Calculated properties

Within DFT-r2SCAN, monoclinic CoAgTe4 (P2/m, monoclinic) (at 1 GPa) (remark: without LO-TO splitting) is found to have a highest Γ-point phonon frequency of 241 cm-1.
Within DFT-r2SCAN, orthorhombic Zn3MoN4 (Pmn2_1, orthorhombic) (T/K = 300) is found to have a phonon thermal conductivity in the a direction inside one 100 nm grain of 11 W/(m K), a single-grain lattice thermal conductivity κl (b axis, 100 nm grain) of 10 W/(m K) and a κL ∥ c (within one 100 nm grain) of 13 W/(m K).
Within DFT-r2SCAN, LaAgIn (Imm2) is found to have a bulk elastic modulus of 60 GPa.
monoclinic Rb3Ce2NdSe6 (C2/m, monoclinic) was studied in r2SCAN+rVV10 shifted to the HSE06 gap (remark: 4f levels left out), where its photon energy at which the direct absorption coefficient reaches 1 μm⁻¹ equals 3.22 eV, its calculated excess of the optical onset over the energy gap equals 0.31 eV, its photon energy at which the direct absorption coefficient reaches 10 μm⁻¹ equals 5.05 eV, its optical absorption coefficient for vertical transitions at a wavelength of 589 nm equals 0.00 per μm and its ideal PCE at 0.5 μm absorber thickness (direct transitions only) equals 1.6 %.
Within HSE06 + SOC, n-type conduction in monoclinic Y2ScAlO6 (P2_1/c, monoclinic) is found to have a maximum power factor divided by relaxation time at 300 K of 4.9 ×10¹⁰ W/(m K² s), a maximum power factor divided by relaxation time at 600 K of 12 ×10¹⁰ W/(m K² s) and a maximum power factor divided by relaxation time at 900 K of 17 ×10¹⁰ W/(m K² s).
Within r2SCAN+U, rhombohedral FeTi2(PO4)3 (R-3c, rhombohedral) is found to have a modulus of elasticity in shear of 63.6 GPa, a tensile modulus of 166 GPa, a Poisson coefficient of 0.31, a mass density of 3.28 g cm⁻³, a K of 143 GPa and an elastic anisotropy (universal index) of 0.06.
Within r2SCAN + SOC, hole-type charge carriers in monoclinic Bi2O2Se (C2/c, monoclinic) (remark: The undoped crystal's own electrons and holes change the coefficient by 10 μV/K or more up to 10¹⁸ per cm³ at 900 K, and the second set's often at heavier doping and lower temperature too. Those values hang on the gap, and on giving electrons and holes the same relaxation time. r2SCAN usually makes a gap too narrow. HSE06 gives these bands a gap of 1.41 eV) is found to have a S (300 K, doping 1e+18 cm⁻³) of 662 μV K⁻¹, a S (300 K, doping 1e+19 cm⁻³) of 465 μV K⁻¹, a S (300 K, doping 1e+20 cm⁻³) of 275 μV K⁻¹ and a S (300 K, doping 1e+21 cm⁻³) of 123 μV K⁻¹.
tetragonal Cd4BeTe5 (I-4, tetragonal) was studied in G0W0@r2SCAN (with r2SCAN's spin-orbit coupling added), where its calculated direct QP gap (G₀W₀+SOC) equals 1.96 eV and its calculated G0W0+SOC direct–fundamental gap difference equals 0.00 eV.